First-principles data

Within r2SCAN with HSE06 band edges, an Y self-interstitial in monoclinic YNbO4 (under the most favorable growth conditions for the defect) (remark: further charges may be stable) is found to have a formation energy with Fermi level at valence band top (charge +3) of -5.73 eV, a formation energy with Fermi level at valence band top (charge +2) of -2.34 eV and a formation energy with Fermi level at valence band top (charge +1) of 1.44 eV.

Within r2SCAN meta-GGA, Rh2Ge on BAs(001) is found to have an interface energy of 0.75 J/m².

double perovskite Sr2CdTeO6 was studied in r2SCAN meta-GGA, where its electron density of states mass equals 0.42 m_e, its effective density of conduction states at 300 K equals 6.7e+18 per cm³, its distance to the next conduction band equals 2.30 eV, its hole mass equals 4.0 m_e, its hole density of states mass equals 5.8 m_e and its effective density of valence states at 300 K equals 3.5e+20 per cm³.

Within r2SCAN+U, CoRhAsO6 [P-31c] is found to have a log moment slope with log volume of 0.01 and a hydrostatic bulk modulus of 146 GPa.

RhV3Te8 [C2/m] was studied in r2SCAN+rVV10, where its states at the Fermi level per eV per atom of its element (Rh 4d) equals 0.18, its states at the Fermi level per eV per atom of its element (V 3d) equals 0.71, its states at the Fermi level per eV per atom of its element (Te 5s) equals 0.006 and its states at the Fermi level per eV per atom of its element (Te 5p) equals 0.24.

Holes in AgGeBO4 [I-4] was studied in r2SCAN + SOC, where its Seebeck coefficient at 600 K (doping 1e+18 per cm³) equals 834 μV/K, its Seebeck coefficient at 600 K (doping 1e+19 per cm³) equals 636 μV/K, its Seebeck coefficient at 600 K (doping 1e+20 per cm³) equals 438 μV/K and its Seebeck coefficient at 600 K (doping 1e+21 per cm³) equals 240 μV/K.

Within r2SCAN meta-GGA, Mg2AgAu4Al [R-3m] is found to have a mean interband ε2 from 800 to 2500 nm of 39.

KAg [R-3m] was studied in r2SCAN+rVV10, where its calculated band gap equals 0.00 eV.

Fr2TlCrF6 [Fm-3m] was studied in r2SCAN+U, where its distance to the next valence band of its spin equals 0.00 eV and its distance to the valence top of the other spin equals 1.02 eV.

InAl2 [R-3m] was studied in DFT-LDA, where its formation energy equals 0.25 eV/atom.

Within MACE-MPA-0+D3(BJ) (machine-learned potential), Na3Sr3P2Sb [P-62m] is found to have a formation energy of -0.85 eV/atom.

Y5Cu4Ga [P4/mmm] was studied in r2SCAN meta-GGA, where its shear modulus equals 36.7 GPa, its Young's modulus equals 94.4 GPa, its Poisson ratio equals 0.29, its density equals 6.02 g/cm³, its hydrostatic bulk modulus equals 73.8 GPa and its universal anisotropy index equals 0.04.